Crystal & Theory & Remark & Calculated gap with tail states [eV] \\
\hline
glassy SiSrON (25.5 at.% Si, 17 at.% Sr, 36.2 at.% O and 21.3 at.% N) & DFT-HSE06 & a learned potential made the glass & 3.960 \\
glassy SiMgON (33.8 at.% Si, 1.8 at.% Mg, 54.8 at.% O and 9.7 at.% N) & DFT-HSE06 & a learned potential made the glass & 4.548 \\
glassy SiScTiON (23.3 at.% Si, 10 at.% Sc, 3.7 at.% Ti, 51 at.% O and 12 at.% N) & DFT-HSE06 & a learned potential made the glass & 3.751 \\
amorphous Mg64Si36 oxide & DFT-HSE06 & a learned potential made the glass & 5.187 \\